Simulation summary

Q: What does r²SCAN give for the (001) Co4LaB4 surface (P42/n) (5.6 Å thick film)?
A: The density of states within about 0.2 eV of the Fermi level is 0.721 states/eV per atom.

Q: What does r2SCAN with HSE06 band edges give for a B substitutional on Si in Ag10Si4O13 (P-1) (2i site at (0.22, 0.58, 0.75), in equilibrium with the host's decomposition products) (remark: further charges may be stable)?
A: The formation energy with Fermi level in mid gap is 0.57 eV.

Task: estimate the r2SCAN+rVV10 result for amorphous Ge32Si26Ti22Ta20 oxide (remark: a learned potential made the glass).
Answer: density 4.20 g/cm³

Task: estimate the r²SCAN result for PdCu3Au7 (P3m1).
Answer: states at the Fermi level per eV per atom of its element (Pd 4d) 0.27, states at the Fermi level per eV per atom of its element (Cu 3d) 0.12 and states at the Fermi level per eV per atom of its element (Au 5d) 0.10

Task: estimate the r²SCAN result for the (010) W2Ag2O7 surface (P-1) (terminated by half a layer of O over O, from the bulk band edges).
Answer: surface electron affinity 5.73 eV

Task: estimate the r²SCAN result for the Au/CdTe(110) contact.
Answer: interface energy 0.65 J/m²

Task: estimate the PBEsol result for Zr6Si2BC (C2/m) (1 + 1 superlattice).
Answer: volume 17.2 Å³/atom

Q: What does r2SCAN+rVV10 give for Ba2SrAl2P4 (C2/m)?
A: The formation energy is -1.16 eV/atom.

Task: estimate the r2SCAN+rVV10 result for CaTl2O2 (R-3m).
Answer: mean phonon frequency (Tl) 67 cm-1, mean phonon frequency (Ca) 233 cm-1 and mean phonon frequency (O) 305 cm-1

Q: What does r²SCAN give for InPt6Ba2Si (C2/m)?
A: The unscreened plasma energy of free electrons is 3.01 eV, the least unscreened plasma energy over polarisations is 2.32 eV, the lowest plasmon is 11.39 eV, the sunlight absorbed by an opaque piece is 47 %, the daylight through a 10 nm film is 23 % and the width of hyperbolic range is 0.00 eV.

Q: What does Boltzmann equation in r2SCAN give for sulvanite-type TaCu3Te4 (temperature: 300)?
A: The mean lattice thermal conductivity at 300 K by the Boltzmann equation in r2SCAN is 4.43 W/(m K), the lattice thermal conductivity in its worst direction at 300 K by the Boltzmann equation in r2SCAN is 4.43 W/(m K), the ratio of the best direction's lattice thermal conductivity to the worst's at 300 K by the Boltzmann equation in r2SCAN is 1.00, the mean width of the phonons, as a share of their frequency, at 300 K by the Boltzmann equation in r2SCAN is 1.26 % and the share of the lattice thermal conductivity that is tunnelling between modes at 300 K by the Boltzmann equation in r2SCAN is 0.98 %.

Task: estimate the MS2 result for FeCoPtPd (Pmmm).
Answer: net magnetic moment 1.45 μB/atom

Task: estimate the HSE06 result for C2H7N7O (P21/c).
Answer: calculated least direct gap 5.59 eV and calculated band gap with spin-orbit coupling 5.45 eV

Q: What does PET-OMat-S (machine-learned potential) give for ordered InP0.5Sb0.5 (C2/m)?
A: The volume is 25.1 Å³/atom.

Q: What does HSE06 give for Nb2Li2Se3S (P3m1) (uniaxial strain ∥ [11-20]: +3%, transverse dimensions constant)?
A: The calculated smallest direct gap is 1.328 eV, the energy relative to the unstrained cell is 8.098 meV/atom and the uniaxial stress, positive in tension is 4.830 GPa.

Task: estimate the r2SCAN+D3(BJ)-ATM result for Rb2TeCl4I2 (I4/mmm) (at 4.5 GPa).
Answer: lowest optical phonon at the zone centre (negative if imaginary) -51.29 cm⁻¹, mean electronic relative permittivity 4.734, long-wavelength refractive index (mean over directions) 2.176 and birefringence (extraordinary less ordinary index) 0.372

Task: estimate the HSE06 result for MoNb4Ba7O20 (P3m1).
Answer: calculated least direct gap 4.05 eV and calculated band gap with spin-orbit coupling 4.01 eV

Q: What does r2SCAN+U give for GaInMn2O6 (R3)?
A: The Curie temperature is 168 K, the mean field temperature is 244 K, the Curie Weiss temperature is 216 K, the magnon bandwidth is 67 meV, the spin wave stiffness is 69 meV Å² and the exchange stiffness is 2.1 pJ/m.

Task: estimate the r²SCAN result for Na2YF6 (P-62m).
Answer: magnetisation 0.11 T and spin polarisation at Fermi level -100 %

Q: What does r2SCAN+rVV10 give for TaC10N2H10Cl4 (C2/m)?
A: The formation energy is -0.34 eV/atom.

Q: What does r2SCAN+SOC give for BiAgSr (P63/mmc) (remark: The undoped crystal's own electrons and holes change the coefficient by 10 μV/K or more up to 10¹⁹ per cm³ at 300 K, up to 10²⁰ at 600 K and up to 10²⁰ at 900 K, and the second set's often at heavier doping and lower temperature too. Those values, of which some even have their sign reversed, hang on the overlap, and on giving electrons and holes the same relaxation time. r2SCAN can close a real gap)?
A: The undoped carriers of each sign (300 K) is 2.1e+19 per cm³, the undoped carriers of each sign (600 K) is 4.3e+19 per cm³ and the undoped carriers of each sign (900 K) is 6.9e+19 per cm³.

Task: estimate the r²SCAN result for Ca2GaC2N5 (Pmn21).
Answer: volume 13.2 Å³/atom

Q: What does PBEsol give for Au15Cu30K14 (P4/mmm)?
A: The calculated band gap is 0.00 eV.

Task: estimate the r²SCAN result for the (131) surface of SrMg9Ag3 (C2/m).
Answer: surface energy 0.85 J/m2

Q: What does r2SCAN+D3(BJ)-ATM give for post-perovskite SnCaO3 (+1% [100] uniaxial strain)?
A: The lowest optical phonon at the zone centre (negative if imaginary) is 89.59 cm⁻¹, the mean electronic relative permittivity is 3.932 and the long-wavelength refractive index (mean over directions) is 1.983.

Task: estimate the OFR2 result for TiPd2Ag4 (C2/m) (+0.5% uniaxial strain along [010]).
Answer: density of states within about 0.2 eV of the Fermi level 0.471 states/eV per atom

Task: estimate the PBEsol+DMFT result for a S substitutional on O (site 1 of 3) in Mn3Cd2O8 (C2/m) (1/16 substitution) (remark: not the ground state).
Answer: largest lasting moment of a d shell in the paramagnet 3.015 μB and largest instantaneous moment of a d shell 3.221 μB

Q: What does vdW-DF3-opt2 give for AgSbTeS (Pnma)?
A: The formation energy is -0.10 eV/atom.

Q: What does r2SCAN+U give for MgInVO4 (P4122)?
A: The highest phonon frequency is 703 cm-1, the mean phonon frequency is 372 cm-1, the Debye temperature of the mean phonon frequency is 713 K, the widest phonon gap is 24 cm-1, the zero point energy is 69.1 meV/atom and the isochoric specific heat at 298 K is 0.519 J/(g K).

Task: estimate the r²SCAN result for ZrCuPdAl (F-43m).
Answer: formation energy -0.63 eV/atom

Q: What does r²SCAN give for LuP3O9 (Cc) (remark: signs depend on the cell's orientation)?
A: The electrons' part of the Pockels coefficient (r42) is -0.43 pm/V, the electrons' part of the Pockels coefficient (r23) is -0.43 pm/V, the electrons' part of the Pockels coefficient (r33) is 0.16 pm/V, the electrons' part of the Pockels coefficient (r11) is -0.21 pm/V, the electrons' part of the Pockels coefficient (r13) is 0.07 pm/V and the electrons' part of the Pockels coefficient (r21) is 0.03 pm/V.

Q: What does r²SCAN give for Rh6VTi (P4/mmm) (remark: metallic, and in good metals electrons carry most of the heat)?
A: The electronic thermal conductivity by Wiedemann Franz at 300 K is 71 W/(m K), the bulk over shear modulus is 1.69, the longitudinal sound speed is 6.61 km/s, the transverse sound speed is 3.81 km/s, the mean sound speed is 4.23 km/s, the Debye temperature is 526 K and the minimum lattice thermal conductivity is 1.4 W/(m K).